compound  symmetry  functional  remark  result
lead zirconium oxide PbZrO4  No. 13  r2SCANh  -  unit-cell volume (12 atoms) 155.8 Å³; volume per atom 12.98 Å³
Cs5SeCl3  P-62m  MACE-MPA-0+D3(BJ) (machine-learned potential)  -  unit-cell volume (Z = 1) 496.4 Å³
vanadium selenide V2Se3  No. 148  PET-OMat-S (machine-learned potential)  -  unit-cell volume (hexagonal axes) 574.3 Å³; number of formula units Z 6
AuIn2Ga  R3m  r²SCAN  -  unit-cell volume (hexagonal axes, Z = 3) 280.9 Å³
4H-silicon  -  LDA  -  unit-cell volume 156.4 Å³; number of atoms in the cell 8; volume per atom 19.55 Å³
palladium hafnium telluride PdHf2Te2  No. 139  r2SCAN+rVV10  -  unit-cell volume 231.9 Å³; number of atoms in the cell 10
B2Sc2Se  No. 166  r²SCAN  -  unit-cell volume (hexagonal axes) 206.0 Å³; number of formula units Z 3
L10-ordered FePd  -  MACE-MPA-0 (machine-learned potential)  not the ground state  unit-cell volume (Z = 1) 28.05 Å³
intermetallic Mn5Fe  No. 38  r²SCAN  -  unit-cell volume (Z = 2) 123.7 Å³
zirconium nickel silicide Zr2Ni14Si3  No. 166  r²SCAN  -  unit-cell volume (hexagonal axes, Z = 3) 665.8 Å³
intermetallic Sr3Zn4Ga2  No. 12  r²SCAN  -  unit-cell volume (18 atoms) 448.2 Å³
HgMg2SeTe3Zn  No. 8  PBEsol  -  unit-cell volume 488.6 Å³; number of formula units Z 2
FeCo3PtNi3  P-4m2  PBE  -  unit-cell volume 93.48 Å³; number of formula units Z 1
bismuth indium aluminum selenide Bi2InAlSe6  No. 160  r2SCAN+rVV10  -  unit-cell volume (hexagonal axes) 782.7 Å³; number of formula units Z 3; volume per atom 26.09 Å³
Cs2PbCdBr2Cl4  P4/mmm  PET-OMat-S (machine-learned potential)  -  unit-cell volume (Z = 1) 356.7 Å³; volume per atom 35.67 Å³
Zn2AuGaSe4  Amm2  MS1  -  unit-cell volume 387.1 Å³; number of atoms in the cell 16
Er3F15INa2O3Rb5  No. 156  r2SCAN+rVV10  -  unit-cell volume (29 atoms) 493.9 Å³
Ti3Nb2C2N3  Imm2  MACE-MPA-0 (machine-learned potential)  -  unit-cell volume 206.5 Å³; number of atoms in the cell 20
rubidium thallium fluoride RbTl4F5  No. 82  PBE0  -  unit-cell volume (20 atoms) 559.2 Å³
KRbSiTe3  No. 2  r2SCAN+rVV10  -  unit-cell volume (Z = 2) 463.0 Å³
tungsten trioxide (WO3)  No. 60  r2SCAN+rVV10+SOC  -  unit-cell volume (32 atoms) 417.8 Å³
bismuth nickelate (BiNiO3)  No. 161  SevenNet-l3i5 (machine-learned potential)  doubtful: it relaxed to a cell whose proportions differ from the given one's by over 8%  unit-cell volume (hexagonal axes) 383.8 Å³; number of formula units Z 6
intermetallic Ti3Pt4  No. 139  PET-OMat-S (machine-learned potential)  -  unit-cell volume 225.6 Å³; number of atoms in the cell 14
Mn2N3P  No. 36  r²SCAN  -  unit-cell volume (24 atoms) 263.3 Å³
GeS4Sc2  No. 166  BEEF-vdW  -  unit-cell volume (hexagonal axes) 520.4 Å³; number of atoms in the cell 21
intermetallic Pd4Ag3Bi2  No. 164  r²SCAN  -  unit-cell volume 163.2 Å³; number of atoms in the cell 9
Be19CrO20  P-3m1  r2SCAN+U  -  unit-cell volume 564.0 Å³; number of atoms in the cell 80
In7GeV8O28  P1  r2SCAN+U  -  unit-cell volume 580.4 Å³; number of atoms in the cell 44
BaO6PbSrZr  No. 216  PBEsol  -  unit-cell volume (40 atoms) 593.0 Å³; volume per atom 14.83 Å³
Cu2Sb-type MnAlGe  P4/nmm  MACE-MPA-0 (machine-learned potential)  -  unit-cell volume (Z = 2) 88.22 Å³
erbium molybdenum oxide Er2MoO5  No. 12  r²SCAN  -  unit-cell volume 410.9 Å³; number of atoms in the cell 32; volume per atom 12.84 Å³
intermetallic Ti2Mn  No. 139  r²SCAN  -  unit-cell volume 88.38 Å³; number of formula units Z 2